{"formula": "GaGeO3", "sg": "P-31m", "xc": "an optimally tuned hybrid (PBE-based, with a spin-orbit correction)", "theoretical E_g,dir − E_g,fund (OT hybrid functional) [eV]": 0.08}
{"formula": "barium oxide", "sg": "P4_2/mmc, #131", "xc": "an optimally tuned hybrid (PBE-based, with a spin-orbit correction)", "theoretical E_g,dir − E_g,fund (OT hybrid functional) [eV]": 0.39}